Computed values

r²SCAN+rVV10 run on BiAsSe₃ (R3m), free-standing 2D crystal, 1 layer finished: cleaving energy = 0.32 J m-2
rVV10 run on Pt₂TaS₂Se₄ (Cm), free-standing 2D crystal, 2 layers finished: cleaving energy = 0.54 J m-2
rev-vdW-DF2 run on RhSb₃S₈ (R3̄m), free-standing 2D crystal, 1 layer finished: cleaving energy = 0.35 J m-2
r²SCAN+rVV10 run on CuAsSe₂ (Pnma), free-standing 2D crystal, 1 layer finished: cleaving energy = 0.58 J m-2
rVV10 run on SnTeS4 (P2/m), sheet, 1 layer finished: cleaving energy = 0.36 J m-2
BEEF-vdW run on Zr3NbTe8 (R-3m), sheet, 1 layer finished: cleaving energy = 0.21 J m-2
r²SCAN+rVV10 run on Ge₂O₃ (R3̄), free-standing 2D crystal, 1 layer finished: cleaving energy = 0.27 J m-2
r²SCAN+D3(BJ) run on ScBi2SbTe6 (Pm), sheet, 1 layer finished: cleaving energy = 0.31 J m-2
rev-vdW-DF2 run on CdCl2-type CoCl₂, free-standing 2D crystal, 3 layers finished: cleaving energy = 0.25 J m-2
vdW-DF3-opt1 run on AlNi₅Se₂ (I4/mmm), free-standing 2D crystal, 3 layers (remark: doubtful) finished: cleaving energy = 0.36 J m-2
rVV10 run on ReNbS₄ (P1̄), free-standing 2D crystal, 1 layer finished: cleaving energy = 0.46 J m-2
r²SCAN+D3(BJ) run on Pt₄S₃Se₃Te₂ (Cm), free-standing 2D crystal, 2 layers finished: cleaving energy = 0.50 J m-2
rVV10 run on Pt₃VS₂Se₆ (Pm), free-standing 2D crystal, 1 layer finished: cleaving energy = 0.48 J m-2
HSE06+D3 run on GeGaSbSe (P3m1), free-standing 2D crystal, 1 layer finished: cleaving energy = 0.19 J m-2
r²SCAN+D3(BJ) run on Hf2Se3Te (Pm), sheet, 1 layer finished: cleaving energy = 0.33 J m-2
r²SCAN+D3(BJ) run on Sn₄HfS₉Se (Cm), free-standing 2D crystal, 1 layer finished: cleaving energy = 0.29 J m-2
rVV10 run on MoReS3Se (P2/m), sheet, 2 layers finished: cleaving energy = 0.53 J m-2
r²SCAN+D3(BJ) run on Hf2SnSe5Te (Cm), sheet, 1 layer finished: cleaving energy = 0.30 J m-2
r²SCAN+rVV10 run on PbO (P6₃mc), free-standing 2D crystal, 1 layer finished: cleaving energy = 0.30 J m-2
HSE06+D3 run on ordered W₀.₅Mo₀.₅S₂ (Cm), free-standing 2D crystal, 2 layers finished: cleaving energy = 0.37 J m-2
MACE-MPA-0+D3(BJ) (machine-learned potential) run on HfSeH2 (R-3m), sheet, 2 layers finished: cleaving energy = 0.70 J m-2
rVV10 run on MoWZrS₆ (Cm), free-standing 2D crystal, 1 layer finished: cleaving energy = 0.45 J m-2
HSE06+D3 run on Ga₃In₅Te₂Se₆ (Cm), free-standing 2D crystal, 2 layers finished: cleaving energy = 0.18 J m-2
r²SCAN+rVV10 run on SrGe₂I₆ (C2/m), free-standing 2D crystal, 1 layer finished: cleaving energy = 0.17 J m-2